Computed values

| compound | space group | functional | imaginary dielectric function ε<sub>2</sub> (interband only) at 0.5 eV | imaginary dielectric function ε<sub>2</sub> (interband only) at 0.75 eV | imaginary dielectric function ε<sub>2</sub> (interband only) at 1 eV | imaginary dielectric function ε<sub>2</sub> (interband only) at 1.25 eV | imaginary dielectric function ε<sub>2</sub> (interband only) at 1.5 eV | imaginary dielectric function ε<sub>2</sub> (interband only) at 2 eV |
|---|---|---|---|---|---|---|---|---|
| HfPdCu2 | Pmmn | DFT-r2SCAN | 63 | 35 | 26 | 17 | 14 | 16 |